Simulation summary

We ran r2SCAN+rVV10 on AlVTe2O8 (P21/c) and found that its incompressibility is 55 GPa.

When Sc5Ge4 (Cmce) is calculated with DFT (r2SCAN), the phonon-limited resistivity along the most conductive direction at 300 K is 36.76 μΩ-cm.

We ran r2SCAN shifted to the HSE06 gap on K4WO5 (P-1) and found that its long-wavelength index of refraction is 1.75, its optical dielectric constant is 3.05, its 589 nm refractive index is 1.78, its long-wavelength refractive-index anisotropy is 0.060, its birefringence value (Δn) at λ = 589 nm is 0.070 and its constringence is 32.

When the (010) surface of Pb4SSeTe2 (C2/m) (11.0 Å film) is calculated with DFT (r2SCAN), the surface ionisation energy is 4.62 eV.

We ran DFT (r2SCAN) on Mn2Al9 (010) (P21/c) (outermost layer half a layer of Al, subsurface Al, MnAl, Al, Al, Al, MnAl, Al, 2 Al and Al) and found that its out-of-plane displacement of outer aluminum atoms (positive away from the slab centre) is 0.18 angstrom.

When Pm-3m YAg(111) on R-3m Bi2GeTe4(0001) is calculated with r2SCAN+rVV10 (remark: this method failed a lab check: work of separation), the separation work is 2.40 J/m².

We ran hybrid DFT (HSE06) on a missing Ge atom (V_Ge) in Ti3GeO8 (C222) (remark: further charges may be stable) and found that its ε(0/+1) − Ev is 1.20 eV, its Ec − ε(0/+1) is 2.76 eV, its ε(−4/0) − Ev is 1.81 eV and its Ec − ε(−4/0) is 2.16 eV.

When a missing Ca atom (V_Ca) in Ba2CaC6O6N6 (R-3) is calculated with r2SCAN with HSE06 band edges (remark: further charges may be stable), the number of unpaired spins in charge state -1 is 1 and the number of unpaired spins in charge state -2 is 0.00.

When CuHgZnAlTe4 (I-4) (bands: hse06, direction: fastest, kelvin: 300, field: 100, length: 50, height: 0.6) is calculated with ensemble Monte Carlo (on r2SCAN's valleys corrected by HSE06, with an input set by hand) (remark: with an input chosen by hand), the average electron velocity over the first 50 nm at 100 kV/cm is 4.26 10⁷ cm/s and the μe along the field (Monte Carlo) is 1700 cm2/V·s.

We ran rMGGAC on LiBSe2 (I-42d) (at a pressure of 3 GPa) and found that its theoretical minimum direct energy gap is 2.627 eV.

When hole-type charge carriers in PbZrO4 (I41/a) is calculated with HSE06+SOC, the Seebeck coefficient at 600 K and a carrier concentration of 1e+18 cm⁻³ is 757 uV/K, the Seebeck coefficient at 600 K and a carrier concentration of 1e+19 cm⁻³ is 559 uV/K, the Seebeck coefficient at 600 K and a carrier concentration of 1e+20 cm⁻³ is 363 uV/K and the Seebeck coefficient at 600 K and a carrier concentration of 1e+21 cm⁻³ is 188 uV/K.

When ordered TaMo0.5W0.5Co4 (P-4m2) is calculated with DFT (r2SCAN), the density of states within about 0.4 eV of the Fermi energy is 1.520 states/eV per atom.

We ran DFT (r2SCAN) on ScTaO4 (scandium tantalate) (I41md) (in the IrTaO4 lattice) and found that its low-frequency dielectric constant is 31.5.

We ran r2SCAN+rVV10 on SrNbP (P4/nmm) and found that its plasma frequency ωp is 2.31 eV, its RMS Fermi velocity is 4.84 ×10⁵ m/s, its electrical resistivity times electron MFP is 49.3 ×10⁻¹⁶ Ω m², its ħω_p,min is 0.92 eV, its ωp,max is 2.75 eV and its ρλ product along the best axis is 35.4 ×10⁻¹⁶ Ω m².

We ran r2SCAN+rVV10 on YNi4Si (Cmmm) and found that its density of states within about 0.2 eV of the Fermi energy is 0.585 states/eV per atom.

When FeNi3S4 (P-43m) (+2% equibiaxial strain in (001)) is calculated with MACE-MPA-0 (machine-learned potential), the volume is 17.0 Å³/atom.

We ran r2SCAN+U on V2P2O7 (P21/c) and found that its volume is 11.5 Å³/atom.

We ran DFT (r2SCAN) on NiPd2Pt (C2/m) and found that its magnitude of CQ(Pd) is 32.4 MHz and its Pd NQR frequency ν_NQR (highest line) is 9.69 MHz.

We ran PET-MAD-S 1.6 (machine-learned potential) on CaRh3InGe (P-6m2) and found that its lowest zone-center optical phonon frequency (negative if imaginary) is 29.16 cm^-1.

When TbCoSi (Pnma) is calculated with DFT (r2SCAN), the E_form is -0.67 eV per atom.

We ran r2SCAN+D3(BJ) on CF5NS2 (P-1) (at 1 GPa) and found that its lowest zone-center optical phonon frequency (negative if imaginary) is 42.98 cm^-1.

When BeMoO3 (P21) is calculated with DFT (r2SCAN), the volume is 9.4 Å³/atom.

When Sr2MgTeO6 (C2/m) is calculated with DFT (r2SCAN), the volume is 12.4 Å³/atom.

We ran DFT (r2SCAN) on CaMg9Au2 (I41/amd) and found that its volume-normalised absorption cross-section of a small spherical particle in water over 400–700 nm is 15 μm²/μm³ and its volume-normalised absorption cross-section of a small spherical particle in water over 700–1350 nm is 2.5 μm²/μm³.

When a substitutional Er impurity at the Zr site (Er_Zr) in cubic zirconium oxysulfide is calculated with r2SCAN with HSE06 band edges (remark: further charges may be stable), the 0–0 transition energy for electron capture starting from charge state 0 is 3.31 eV.

When Th2Fe17 (R-3m) is calculated with DFT (r2SCAN), the Th-6d N(EF) per eV per Th atom is 0.44, the Th-5f N(EF) per eV per Th atom is 0.23 and the Fe-3d N(EF) per eV per Fe atom is 0.47.

When LiHI (C2/m) is calculated with r2SCAN+rVV10, the E_above_hull is 29 meV atom⁻¹, the energy of cohesion is 2.69 eV per atom, the ρ is 2.87 g/cc and the SOC-corrected formation energy is -0.872 eV per atom.

We ran DFT (r2SCAN) on V4Mo3Cr (P4/mmm) and found that its wavelength of the reflectance dip is 410 nm and its reflectivity at the dip is 56 %.

We ran PET-MAD-S 1.6 (machine-learned potential) on TiIrAl3 (P3m1) (remark: without LO-TO splitting) and found that its highest phonon wavenumber at q = 0 (without LO–TO splitting) is 384 cm^-1.

We ran BEEF-vdW on ordered WSi0.75Ge1.25 (Imm2) (at a pressure of 15 GPa) and found that its volume is 13.8 Å³/atom.

When Si on As's site in As2O5 (P212121) (site 4a at 0.12 0.03 0.28) is calculated with r2SCAN with HSE06 band edges (remark: further charges may be stable), the PL FWHM (300 K, electron capture, initial charge 0) is 0.75 eV.

When MnNiIr2 (I-4m2) is calculated with DFT (r2SCAN) (remark: metallic, and in good metals electrons carry most of the heat), the K/G is 2.07, the compressional wave velocity is 5.13 km s⁻¹, the sound velocity vT (shear mode) is 2.78 km s⁻¹, the Debye velocity is 3.11 km s⁻¹, the characteristic Debye temperature Θ is 393 K and the minimum lattice thermal conductivity κ_min is 1.1 W/m·K.